Calculated properties

formula  space group  theory  result
Cs3PrAc2Te6  C2/m  r2SCAN+rVV10  nearest-neighbour Pr–Te distance 3.24 Å; nearest-neighbour Ac–Te distance 3.34 Å; nearest-neighbour Cs–Te distance 3.80 Å
AcNiPuS4  P-1  DFT-r2SCAN  nearest-neighbour Ni–S distance 2.20 Å; nearest-neighbour Pu–S distance 2.79 Å; nearest-neighbour Ac–S distance 2.90 Å
B2Cu5Pt5  F-43m  DFT-r2SCAN  nearest-neighbour Pt–B distance 2.16 Å; nearest-neighbour Cu–Cu distance 2.49 Å
CaO6Sc2V  P1  r2SCAN+U  nearest-neighbour V–O distance 1.83 Å; nearest-neighbour Sc–O distance 2.02 Å; nearest-neighbour Ca–O distance 2.22 Å
AgF6K2Pb  P2_1/c  DFT-r2SCAN  nearest-neighbour Ag–F distance 2.29 Å; nearest-neighbour Pb–F distance 2.30 Å; nearest-neighbour K–F distance 2.67 Å
Cu6NiPt12  R-3  DFT-r2SCAN  nearest-neighbour Pt–Cu distance 2.66 Å; nearest-neighbour Ni–Pt distance 2.71 Å
C8H8ClN3O5Ru  P-1  r2SCAN+rVV10  nearest-neighbour H–Cl distance 2.31 Å
CuGe4Pt3Sr2  P-4m2  DFT-r2SCAN  nearest-neighbour Cu–Ge distance 2.53 Å; nearest-neighbour Pt–Ge distance 2.53 Å; nearest-neighbour Sr–Pt distance 3.33 Å